Computed values

Formula; Method; Interlayer distance at the interface [Å]
Au(001) on MgO(110) (rock salt structure); r2SCAN+rVV10; 2.35
Co(0001) on a Hf-terminated SrHfO3(101) substrate; r2SCAN+rVV10; 2.22